DFT results

* Ni4Rh3Cu (I4/mmm): r²SCAN unscreened Drude ħω_p 4.99 eV, lowest principal unscreened plasma frequency 3.99 eV, plasmonic quality factor −ε_1/ε_2 at 633 nm 0.64, opaque-surface solar absorptance α_sol 25 %, daylight transmission at 10 nm thickness 15 %, spectral width of the indefinite-permittivity range 0.00 eV
* Cu4AuSb (F-43m): r²SCAN unscreened Drude ħω_p 5.67 eV, position of the lowest plasmon resonance 15.17 eV, plasmonic quality factor −ε_1/ε_2 at 633 nm 0.97, opaque-surface solar absorptance α_sol 27 %, daylight transmission at 10 nm thickness 26 %, mean imaginary dielectric constant ε₂ due to interband transitions at wavelengths of 800 to 2500 nm 66
* VMoCr2 (F-43m): r²SCAN unscreened Drude ħω_p 5.26 eV, position of the lowest plasmon resonance 10.56 eV, opaque-surface solar absorptance α_sol 41 %, daylight transmission at 10 nm thickness 11 %, mean imaginary dielectric constant ε₂ due to interband transitions at wavelengths of 800 to 2500 nm 26
* tetragonal GdSi2: r²SCAN unscreened Drude ħω_p 4.73 eV, lowest principal unscreened plasma frequency 4.33 eV, position of the lowest plasmon resonance 15.99 eV, plasmonic quality factor −ε_1/ε_2 at 633 nm 0.51, opaque-surface solar absorptance α_sol 34 %, daylight transmission at 10 nm thickness 27 %
* Zr2TcRu (Fm-3m): r²SCAN unscreened Drude ħω_p 6.32 eV, position of the lowest plasmon resonance 11.75 eV, opaque-surface solar absorptance α_sol 44 %, daylight transmission at 10 nm thickness 17 %, mean imaginary dielectric constant ε₂ due to interband transitions at wavelengths of 800 to 2500 nm 11
* Nb6CP2 (C2/m): r²SCAN unscreened Drude ħω_p 3.93 eV, lowest principal unscreened plasma frequency 3.66 eV, position of the lowest plasmon resonance 20.85 eV, opaque-surface solar absorptance α_sol 41 %, daylight transmission at 10 nm thickness 19 %, spectral width of the indefinite-permittivity range 0.00 eV
* CaAu4Zn2Sn (R-3m): r²SCAN unscreened Drude ħω_p 5.76 eV, lowest principal unscreened plasma frequency 4.06 eV, position of the lowest plasmon resonance 10.51 eV, plasmonic quality factor −ε_1/ε_2 at 633 nm 0.70, opaque-surface solar absorptance α_sol 26 %, daylight transmission at 10 nm thickness 18 %
* SrPd4Zn2Al (R-3m): r²SCAN unscreened Drude ħω_p 5.49 eV, lowest principal unscreened plasma frequency 3.98 eV, position of the lowest plasmon resonance 10.76 eV, plasmonic quality factor −ε_1/ε_2 at 633 nm 0.69, opaque-surface solar absorptance α_sol 32 %, daylight transmission at 10 nm thickness 40 %
* Ag5In4 (P-1): r²SCAN unscreened Drude ħω_p 7.52 eV, lowest principal unscreened plasma frequency 6.65 eV, position of the lowest plasmon resonance 9.55 eV, plasmonic quality factor −ε_1/ε_2 at 633 nm 1.5, opaque-surface solar absorptance α_sol 17 %, daylight transmission at 10 nm thickness 24 %
* Mg5In4 (I4/mmm): r²SCAN unscreened Drude ħω_p 7.51 eV, lowest principal unscreened plasma frequency 7.45 eV, position of the lowest plasmon resonance 11.36 eV, plasmonic quality factor −ε_1/ε_2 at 633 nm 1.8, opaque-surface solar absorptance α_sol 13 %, daylight transmission at 10 nm thickness 15 %
* Sr3Au4 (R-3): r²SCAN unscreened Drude ħω_p 3.26 eV, lowest principal unscreened plasma frequency 3.07 eV, plasmonic quality factor −ε_1/ε_2 at 633 nm 0.03, opaque-surface solar absorptance α_sol 47 %, daylight transmission at 10 nm thickness 38 %, spectral width of the indefinite-permittivity range 0.00 eV
* Sc3SeS3 (I4132): r²SCAN unscreened Drude ħω_p 2.61 eV, position of the lowest plasmon resonance 1.15 eV, above-plasmon transparency window width 0.62 eV, opaque-surface solar absorptance α_sol 71 %, daylight transmission at 10 nm thickness 80 %, mean imaginary dielectric constant ε₂ due to interband transitions at wavelengths of 800 to 2500 nm 1.6
* Sc3Ag2Al4 (C2/m): r²SCAN unscreened Drude ħω_p 3.63 eV, lowest principal unscreened plasma frequency 3.14 eV, position of the lowest plasmon resonance 13.34 eV, plasmonic quality factor −ε_1/ε_2 at 633 nm 0.20, opaque-surface solar absorptance α_sol 43 %, daylight transmission at 10 nm thickness 35 %
* Ti3Nb3Pt2 (R32): r²SCAN unscreened Drude ħω_p 3.50 eV, position of the lowest plasmon resonance 13.57 eV, plasmonic quality factor −ε_1/ε_2 at 633 nm 0.18, opaque-surface solar absorptance α_sol 34 %, daylight transmission at 10 nm thickness 14 %, spectral width of the indefinite-permittivity range 0.00 eV
* V2Ni9As (P4/mmm): r²SCAN unscreened Drude ħω_p 2.39 eV, lowest principal unscreened plasma frequency 1.72 eV, position of the lowest plasmon resonance 15.90 eV, plasmonic quality factor −ε_1/ε_2 at 633 nm 0.17, opaque-surface solar absorptance α_sol 35 %, daylight transmission at 10 nm thickness 12 %
* LuTe3 (Cmcm): r2SCAN+rVV10 unscreened Drude ħω_p 6.09 eV, lowest principal unscreened plasma frequency 0.64 eV, position of the lowest plasmon resonance 16.97 eV, plasmonic quality factor −ε_1/ε_2 at 633 nm 1.4, opaque-surface solar absorptance α_sol 42 %
* Mg5NbIr6 (Immm): r²SCAN unscreened Drude ħω_p 5.34 eV, lowest principal unscreened plasma frequency 4.66 eV, position of the lowest plasmon resonance 18.49 eV, opaque-surface solar absorptance α_sol 39 %, daylight transmission at 10 nm thickness 22 %, spectral width of the indefinite-permittivity range 0.00 eV
* CaAu2ZnAl (I-4m2): r²SCAN unscreened Drude ħω_p 6.38 eV, lowest principal unscreened plasma frequency 5.43 eV, position of the lowest plasmon resonance 8.32 eV, plasmonic quality factor −ε_1/ε_2 at 633 nm 1.4, opaque-surface solar absorptance α_sol 24 %, daylight transmission at 10 nm thickness 32 %
* NbPd4Au3 (I4/mmm): r²SCAN unscreened Drude ħω_p 3.55 eV, lowest principal unscreened plasma frequency 2.44 eV, position of the lowest plasmon resonance 23.71 eV, plasmonic quality factor −ε_1/ε_2 at 633 nm 0.06, opaque-surface solar absorptance α_sol 37 %, daylight transmission at 10 nm thickness 12 %
* CaThRh4 (F-43m): r²SCAN unscreened Drude ħω_p 2.97 eV, position of the lowest plasmon resonance 10.10 eV, plasmonic quality factor −ε_1/ε_2 at 633 nm 0.56, opaque-surface solar absorptance α_sol 36 %, daylight transmission at 10 nm thickness 25 %, mean imaginary dielectric constant ε₂ due to interband transitions at wavelengths of 800 to 2500 nm 62
* Ca4CuAg3 (Pmm2): r²SCAN unscreened Drude ħω_p 4.81 eV, lowest principal unscreened plasma frequency 4.11 eV, position of the lowest plasmon resonance 8.58 eV, plasmonic quality factor −ε_1/ε_2 at 633 nm 1.0, opaque-surface solar absorptance α_sol 29 %, daylight transmission at 10 nm thickness 43 %
* Y3RhIn5 (P-62m): r²SCAN unscreened Drude ħω_p 3.07 eV, lowest principal unscreened plasma frequency 2.82 eV, position of the lowest plasmon resonance 12.57 eV, opaque-surface solar absorptance α_sol 48 %, daylight transmission at 10 nm thickness 24 %, spectral width of the indefinite-permittivity range 0.00 eV
* La2Mg4CuAg (Amm2): r²SCAN unscreened Drude ħω_p 3.36 eV, lowest principal unscreened plasma frequency 3.09 eV, position of the lowest plasmon resonance 10.91 eV, plasmonic quality factor −ε_1/ε_2 at 633 nm 0.59, opaque-surface solar absorptance α_sol 35 %, daylight transmission at 10 nm thickness 24 %
* Pd12In3Bi (P4/mmm): r²SCAN unscreened Drude ħω_p 3.55 eV, lowest principal unscreened plasma frequency 3.00 eV, plasmonic quality factor −ε_1/ε_2 at 633 nm 0.29, opaque-surface solar absorptance α_sol 36 %, daylight transmission at 10 nm thickness 18 %, spectral width of the indefinite-permittivity range 0.00 eV